Q: What does DFT (r2SCAN) give for La2ScInO6 (space group P21/c)?
A: The square root of the per-axis mean-square displacement (MSD) of La at 298 K is 0.074 Å, the square root of the per-axis mean-square displacement (MSD) of Sc at 298 K is 0.064 Å, the square root of the per-axis mean-square displacement (MSD) of In at 298 K is 0.061 Å and the square root of the per-axis mean-square displacement (MSD) of O at 298 K is 0.087 Å.

Q: What does DFT (r2SCAN) give for Sr2TmTaO6 (space group P2_1/c, monoclinic)?
A: The square root of the per-axis mean-square displacement (MSD) of Sr at 298 K is 0.086 Å, the square root of the per-axis mean-square displacement (MSD) of Tm at 298 K is 0.060 Å, the square root of the per-axis mean-square displacement (MSD) of Ta at 298 K is 0.055 Å and the square root of the per-axis mean-square displacement (MSD) of O at 298 K is 0.089 Å.